DFT results

PET-OMat-S (machine-learned potential) predicts that Pb2MgSbBi (#36) has a conventional cell volume of 650.2 Å³ and a number of atoms in the cell of 20.
DFT-HSE06 gives Al2Si2O7 (#15) a conventional cell volume (Z = 4) of 464.2 Å³.
r²SCAN+U gives Mg3V4(PO4)6 (#2) a conventional cell volume (37 atoms) of 407.0 Å³.
HSEsol predicts that BaAg2Se2 (#164) has a conventional cell volume of 128.6 Å³, a number of atoms in the cell of 5 and a volume per atom of 25.71 Å³.
DFT-PBEsol gives CO2 (P63/mmc) a conventional cell volume (12 atoms) of 125.7 Å³ and a volume per atom of 10.48 Å³.
DFT-PBE predicts that cubic ScPb2TaO6 (Fm-3m) has a conventional cell volume (Z = 4) of 550.4 Å³ and a volume per atom of 13.76 Å³.
SevenNet-l3i5 (machine-learned potential) predicts that Cr3AlB4 (#47) has a conventional cell volume of 69.86 Å³ and a number of atoms in the cell of 8.
DFT-r2SCAN gives Cu2GeTe2S (#44) a conventional cell volume of 285.1 Å³ and a number of atoms in the cell of 12.
MACE-MPA-0 (machine-learned potential) predicts that L12 Ni3Ga has a conventional cell volume (Z = 1) of 45.91 Å³.
B3LYP predicts that thiospinel CuRh2S4 has a conventional cell volume (Z = 8) of 993.4 Å³.
DFT-r2SCAN predicts that BaW2O7 (P21/c) has a conventional cell volume (Z = 4) of 572.4 Å³ and a volume per atom of 14.31 Å³.
DFT-r2SCAN gives YGa3N4 (Pmm2) a conventional cell volume of 103.2 Å³ and a number of atoms in the cell of 8.